In$_{2}$SbP(110) surface (space group I$\bar{4}$2d, #122) by HSE06, as a correction to r2SCAN+rVV10 → surface IP (HSE06, most stable facet) 5.10 eV, surface EA (HSE06) 4.11 eV